Compound & Symmetry & Method & Cell volume V (20 atoms) [Å³] \\
\hline
Bi4O4TeS & Cmmm & DFT (LDA) & 367.1 \\